{"compound": "Sb4As3Br3", "space_group": "C2/m", "system": "sheet, 1 layer", "method": "PBE+D3(BJ)", "cleavage energy [J/m2]": 0.37}
{"compound": "rhombohedral InSbTe3", "space_group": "#160", "system": "freestanding sheet, 1 layer", "method": "PBE+D3(BJ)", "cleavage energy [J/m2]": 0.46}
{"compound": "trigonal SiSSe", "space_group": "#156", "system": "freestanding sheet, 2 layers", "method": "PBE+D3(BJ)", "cleavage energy [J/m2]": 0.40}
{"compound": "ZrTiSe4", "space_group": "P2/m", "system": "sheet, 1 layer", "method": "PBE+D3(BJ)", "cleavage energy [J/m2]": 0.50}